Calculations on monoclinic Ca₃Au (space group P2₁/m) with r2SCAN yield a ρλ along the worst axis of 24.8 ×10⁻¹⁶ Ω m².
With GW (G0W0 from HSE06), we obtain for tetragonal AgCuCdGeSe₄ (space group I-4) a Z_VBM of 0.75 and a quasiparticle renormalization factor Z at the CBM of 0.78.